Sr2InTcO6 in P4/m was studied in DFT (r2SCAN), where its unit cell volume (10 atoms) equals 131.4 Å³.

WSb2 in I4/mcm was studied in OFR2, where its unit cell volume (12 atoms) equals 248.1 Å³.

Mg2Si2PSb3 in C2 was studied in DFT-PBEsol, where its unit cell volume equals 435.3 Å³ and its number of atoms in the cell equals 16.

Within DFT-PBE, spinel CdIn2Se4 in Fd-3m is found to have a unit cell volume (Z = 8) of 1552 Å³.

Within BEEF-vdW, W10O29 in P2/m is found to have a unit cell volume of 1112 Å³ and a number of formula units Z of 2.

NaTl2SnBr5 in Cmc2_1 was studied in r2SCAN+rVV10, where its unit cell volume equals 1176 Å³ and its number of formula units Z equals 4.

Fr2TlInF6 in Fm-3m was studied in DFT (r2SCAN), where its unit cell volume equals 862.8 Å³, its number of formula units Z equals 4 and its volume per atom equals 21.57 Å³.

In3GaSe4 in I-42m was studied in TPSS, where its unit cell volume equals 426.3 Å³ and its number of atoms in the cell equals 16.

Within r2SCAN+U+rVV10, Bi3NiO6 in P-1 is found to have a unit cell volume (Z = 4) of 576.0 Å³.

Within DFT (r2SCAN), KLaZr2Se6 in P4/mmm is found to have a unit cell volume (Z = 1) of 284.1 Å³.

Within BLYP, half-Heusler LiZnP is found to have a unit cell volume (12 atoms) of 200.9 Å³.

Within DFT-PBEsol, InAlO3 in R3m is found to have a unit cell volume (hexagonal axes) of 163.9 Å³ and a number of atoms in the cell of 15.